{"formula": "W4BeB3", "sg": "Pmm2", "xc": "r2SCAN", "W 5d PDOS at E_F (states/eV/W atom)": 0.60, "B 2p PDOS at E_F (states/eV/B atom)": 0.094}